DFT results

We ran r2SCAN on zinc-blende InP [F-43m] (-1% biaxial strain in the (110) plane) and found that its energy difference ΔE with respect to the unstrained lattice is 2.175 meV/atom and its average of the two in-plane principal stresses (tension taken as positive) is -1.363 GPa.